Computed values

According to HSE, SiBAsO6 in P21 has a calculated direct band gap of 6.76 eV.
According to r2SCAN+U, Ba3FeRhO6 in R-3c has a me* in the ab plane of 30 m_e and a me*[001] of 36 m_e.
According to r²SCAN, Ag2Ga2Se3S in C2 has a high-frequency edge of the phonon DOS of 361 cm⁻¹, a maximum ωLO(Γ) of 361 cm⁻¹, a phonon band center of 151 cm⁻¹, a Debye characteristic temperature from the first moment of the phonon spectrum of 290 K, a largest phonon DOS gap of 43 cm⁻¹ and a zero-point vibrational energy (ZPVE) of 28.1 meV atom⁻¹.
At the r2SCAN+rVV10 level, SiSrOxNy glass (Si:Sr = 95:5, O:N = 7:93) (remark: a learned potential made the glass) shows a mass density ρm of 3.10 g cm⁻³.
At the r²SCAN level, Cr2RhN in P-6m2 shows a cell volume per atom of 11.2 Å³/atom.
At the r²SCAN level, Ge7Si9 in P1 shows an average electron effective mass of 0.28 m_e.
At the HSE level, N on Te's site in Ag2SnTe2S in Cmc21 shows a (0/-) level relative to the valence band maximum of 0.15 eV and a (0/-) level's depth below the conduction band minimum of 0.44 eV.
According to MS1, the (100) facet of Cu2AlBS4 in I-4 (7.6 Å film) (remark: doubtful: it includes the strain energy of another functional's geometry) has a surface energy σ of 1.09 J/m².